Compound  Symmetry  Theory  Result
CaLaTa2O6  Fm-3m  GGA-PBE  volume of the conventional unit cell 530.5 Å³; number of atoms in the cell 40
RhPd  I41/amd, no. 141  r²SCAN+D3(BJ)  cell volume (8 atoms) 112.5 Å³; volume per atom 14.06 Å³
C4Cl3CoO4Sn  R3  r²SCAN+D3(BJ)  volume of the conventional unit cell (hexagonal axes, Z = 3) 772.8 Å³; volume per atom 19.81 Å³
ordered MoS0.75Se1.25  P3m1, no. 156  LDA  unit cell volume (12 atoms) 222.0 Å³
LaFe2P2  I4/mmm, no. 139  GGA-PBEsol  unit-cell volume 152.8 Å³; number of atoms in the cell 10; volume per atom 15.28 Å³
MgAlGaSnAs4  I-4  r²SCAN  cell volume V (Z = 2) 401.6 Å³
TiTaRu2  Fm-3m, no. 225  GGA-PBE  cell volume 245.0 Å³; number of formula units Z 4; volume per atom 15.32 Å³
K2BaO2  P-3m1, no. 164  LDA  volume of the unit cell 98.05 Å³; number of atoms in the cell 5
SrZn2  P6/mmm, no. 191  LDA  cell volume V 69.02 Å³; number of formula units Z 1
Ag6NbVO8  C2  GGA-PBEsol  unit cell volume (32 atoms) 461.2 Å³
CuSeO4  C2/c, no. 15  r²SCAN  conventional cell volume (24 atoms) 343.0 Å³
NaLiVF6  P312, no. 149  PET-OMat-S (machine-learned potential)  conventional cell volume 107.5 Å³; number of formula units Z 1
AlBN2  Amm2  r²SCAN+rVV10  unit-cell volume (24 atoms) 253.1 Å³
ScIn2Te2S2  Cm  GGA-PBEsol  cell volume (Z = 2) 363.2 Å³
MgWO4  Cmcm, no. 63  PET-OMAD-S (machine-learned potential)  unit-cell volume (Z = 4) 317.9 Å³
Sb2S3  C2/m, no. 12  r²SCAN+D3(BJ)  unit-cell volume 510.5 Å³; number of formula units Z 4; volume per atom 25.53 Å³